Simulation summary

1. orthorhombic barium zinc tin sulfide (BaZnSnS4) in Fdd2: r²SCAN (remark: signs depend on the cell's orientation) d32 coefficient for second-harmonic generation 9.36 pm/V, d33 coefficient for second-harmonic generation -8.25 pm/V, d31 coefficient for second-harmonic generation -6.28 pm/V
2. rhombohedral GeP2Se6 in R3: r²SCAN (remark: signs depend on the cell's orientation) d33 coefficient for second-harmonic generation -38.3 pm/V, d11 coefficient for second-harmonic generation 16.1 pm/V, d22 coefficient for second-harmonic generation 7.64 pm/V, d31 coefficient for second-harmonic generation 4.74 pm/V
3. Na2Ca3Al2F14 in I213: r²SCAN (remark: signs depend on the cell's orientation) d14 coefficient for second-harmonic generation 0.04 pm/V
4. KNaSnF6 in Pna21: r²SCAN (remark: signs depend on the cell's orientation) d31 coefficient for second-harmonic generation 0.03 pm/V, d33 coefficient for second-harmonic generation 0.02 pm/V, d32 coefficient for second-harmonic generation -0.01 pm/V